* trigonal Ca2AgAu6 [P-3m1]: DFT (r2SCAN) ⟨V_Bader⟩(Ca) 14.0 Å^3, ⟨V_Bader⟩(Ag) 19.1 Å^3, ⟨V_Bader⟩(Au) 23.3 Å^3
* tetragonal Sc2Rh2Au [P4/mbm]: DFT (r2SCAN) ⟨V_Bader⟩(Sc) 10.3 Å^3, ⟨V_Bader⟩(Rh) 21.2 Å^3, ⟨V_Bader⟩(Au) 23.8 Å^3
* Sr2AgNpO6 [C2/m]: DFT (r2SCAN) ⟨V_Bader⟩(Ag) 15.9 Å^3, ⟨V_Bader⟩(Sr) 17.3 Å^3, ⟨V_Bader⟩(Np) 13.9 Å^3, ⟨V_Bader⟩(O) 14.4 Å^3
* orthorhombic NaNiIrO4 [Imma]: r2SCAN+U ⟨V_Bader⟩(Na) 8.6 Å^3, ⟨V_Bader⟩(Ni) 9.3 Å^3, ⟨V_Bader⟩(Ir) 12.2 Å^3, ⟨V_Bader⟩(O) 13.3 Å^3
* BaSrRhGa [R3m]: r2SCAN+rVV10 ⟨V_Bader⟩(Ba) 40.4 Å^3, ⟨V_Bader⟩(Sr) 41.8 Å^3, ⟨V_Bader⟩(Rh) 32.0 Å^3, ⟨V_Bader⟩(Ga) 23.3 Å^3
* La4RhPd2 [Cm]: DFT (r2SCAN) ⟨V_Bader⟩(La) 26.7 Å^3, ⟨V_Bader⟩(Rh) 29.7 Å^3, ⟨V_Bader⟩(Pd) 30.0 Å^3
* triclinic MnIn(BO3)2 [P-1]: r2SCAN+U ⟨V_Bader⟩(Mn) 7.9 Å^3, ⟨V_Bader⟩(In) 11.4 Å^3, ⟨V_Bader⟩(B) 1.5 Å^3, ⟨V_Bader⟩(O) 12.6 Å^3
* cubic Dy4FeGa12 [Im-3m]: DFT (r2SCAN) ⟨V_Bader⟩(Dy) 16.5 Å^3, ⟨V_Bader⟩(Fe) 14.7 Å^3, ⟨V_Bader⟩(Ga) 19.1 Å^3
* monoclinic Mg2Rh4Zn3 [C2/m]: DFT (r2SCAN) ⟨V_Bader⟩(Mg) 5.1 Å^3, ⟨V_Bader⟩(Rh) 19.8 Å^3, ⟨V_Bader⟩(Zn) 12.6 Å^3
* monoclinic MgTi5N6 [C2/m]: DFT (r2SCAN) ⟨V_Bader⟩(Mg) 4.2 Å^3, ⟨V_Bader⟩(Ti) 7.6 Å^3, ⟨V_Bader⟩(N) 11.9 Å^3
* MgO [Ibam]: DFT (r2SCAN) ⟨V_Bader⟩(Mg) 4.9 Å^3, ⟨V_Bader⟩(O) 18.0 Å^3
* monoclinic Ag4MnGe2S7 [Cc]: DFT (r2SCAN) ⟨V_Bader⟩(Ag) 21.8 Å^3, ⟨V_Bader⟩(Mn) 14.1 Å^3, ⟨V_Bader⟩(Ge) 13.2 Å^3, ⟨V_Bader⟩(S) 26.0 Å^3
* Y4Co4Ga [C2/m]: DFT (r2SCAN) ⟨V_Bader⟩(Y) 17.2 Å^3, ⟨V_Bader⟩(Co) 21.7 Å^3, ⟨V_Bader⟩(Ga) 21.1 Å^3
* hexagonal YbCu2 [P6_3/mmc]: DFT (r2SCAN) ⟨V_Bader⟩(Yb) 15.9 Å^3, ⟨V_Bader⟩(Cu) 16.4 Å^3
* tetragonal FrKTe4 [P4/mmm]: r2SCAN+rVV10 ⟨V_Bader⟩(Fr) 44.0 Å^3, ⟨V_Bader⟩(K) 22.8 Å^3, ⟨V_Bader⟩(Te) 41.5 Å^3
* triclinic Na2CuInF8 [P-1]: DFT (r2SCAN) ⟨V_Bader⟩(Na) 8.0 Å^3, ⟨V_Bader⟩(Cu) 9.0 Å^3, ⟨V_Bader⟩(In) 11.6 Å^3, ⟨V_Bader⟩(F) 14.5 Å^3